Q: What does HSE06 give for the (Ti_Al + O_N) complex in 2H-AlN?
A: The association energy for (O_N–Ti_Al)[2+] from O_N[1+] + Ti_Al[1+] (positive means attraction) is -0.76 eV, the association energy for (O_N–Ti_Al)[1+] from O_N[1+] + Ti_Al[0] (positive means attraction) is 0.30 eV, the association energy for (O_N–Ti_Al)[0] from O_N[1+] + Ti_Al[1-] (positive means attraction) is 1.21 eV and the association energy for (O_N–Ti_Al)[1-] from O_N[0] + Ti_Al[1-] (positive means attraction) is 1.23 eV.

Q: What does HSE06 give for the (Y_Hf + Mg_Hf) complex in monoclinic HfO2 (P21/c) (remark: the host may rearrange around Mg_Hf–Y_Hf(+2); the host may rearrange around Mg_Hf(+2); the host may rearrange around Y_Hf(+1))?
A: The association energy for Fermi level at the host's own trapped hole's level (positive means attraction) is 0.73 eV.

Task: estimate the HSE06 result for the (Vac_Al + F_O) complex in α-Al2O3 (R-3c) (remark: the host may rearrange around F_O–v_Al(+1); v_Al can rearrange into a lower defect).
Answer: association energy for (F_O–Vac_Al)[1+] from F_O[1+] + Vac_Al[0] (positive means attraction) 1.17 eV

Task: estimate the HSE06 result for C on O's site next to interstitial Na in alpha-quartz SiO2 (P3221) (remark: C_O–Na_i(+2) may not be converged).
Answer: association energy for (C_O–Na_i)[2+] from C_O[1+] + Na_i[1+] (positive means attraction) -0.27 eV

Q: What does r2SCAN give for the (Y_Hf + Al_Zr) complex in ordered Hf0.5Zr0.5O2 (Pc) (an ordered alloy) (remark: the host may rearrange around Al_Zr–Y_Hf(+1); the host may rearrange around Al_Zr(+1))?
A: The association energy for (Al_Zr–Y_Hf)[1+] from Al_Zr[1+] + Y_Hf[0] (positive means attraction) is 0.91 eV.

Task: estimate the r2SCAN result for Ge on Ga's site next to N on O's site in beta-Ga2O3 (C2/m).
Answer: association energy for (Ge_Ga–N_O)[2+] from Ge_Ga[1+] + N_O[1+] (positive means attraction) -0.42 eV, association energy for (Ge_Ga–N_O)[1+] from Ge_Ga[1+] + N_O[0] (positive means attraction) 0.14 eV and association energy for (Ge_Ga–N_O)[0] from Ge_Ga[1+] + N_O[1-] (positive means attraction) 0.84 eV

Q: What does PBE0 give for the (Ca_Zr + Ca_Zr) complex in m-O2Zr (remark: the host may rearrange around Ca_Zr–Ca_Zr(0); the host may rearrange around Ca_Zr(0))?
A: The association energy for (Ca_Zr–Ca_Zr)[0] from Ca_Zr[0] + Ca_Zr[0] (positive means attraction) is 0.28 eV.